{"compound": "chalcopyrite BeGeP2", "method": "r2SCAN+rVV10", "area fraction of {001} facets in the Wulff shape [%]": 2}